Q: What does RPBE against the same mixture give for Lu6(BO3)4(CO3)2(C2O4) [P21/c] (compare: mixture)?
A: The ΔE_RPBE vs. competing-phase mixture is 15 meV atom⁻¹.

Task: estimate the RPBE against the same mixture result for UMnSbN [P4/nmm] (compare: mixture).
Answer: ΔE_RPBE vs. competing-phase mixture 60 meV atom⁻¹

Task: estimate the RPBE against the same mixture result for Li2AgF6 [P42/mnm] (compare: mixture).
Answer: ΔE_RPBE vs. competing-phase mixture 1 meV atom⁻¹

Task: estimate the RPBE against the same mixture result for Y2InAs [Cmcm] (compare: mixture).
Answer: ΔE_RPBE vs. competing-phase mixture 31 meV atom⁻¹

Task: estimate the RPBE against the same mixture result for TaOs3SiB [P-62m] (compare: mixture).
Answer: ΔE_RPBE vs. competing-phase mixture 48 meV atom⁻¹

Task: estimate the RPBE against the same mixture result for Li5AgO3 [C2/m] (compare: mixture).
Answer: ΔE_RPBE vs. competing-phase mixture 26 meV atom⁻¹

Task: estimate the RPBE against the same mixture result for Li2BiFe3O8 [P4332] (compare: mixture).
Answer: ΔE_RPBE vs. competing-phase mixture 44 meV atom⁻¹

Q: What does RPBE against the same mixture give for NaPd3H [Pm-3m] (compare: mixture)?
A: The ΔE_RPBE vs. competing-phase mixture is 49 meV atom⁻¹.